DFT results

We ran PET-MAD, by classical dynamics on NaLiBa₂H₆ (space group Fm3̄m) (element: H, temperature: 600, vacancies: 2) and found that its log₁₀ Dtr of H (or upper bound) at 600 K for a vacancy fraction of 2% on its sublattice (universal-potential MD) is -6.17 cm²/s, its log₁₀ H-ion conductivity (or upper bound) at 600 K with 2% H vacancies from MD with a universal interatomic potential is -1.21 S/cm and its activation energy for H diffusion with 2% H vacancies from MD with a universal potential is 0.34 eV.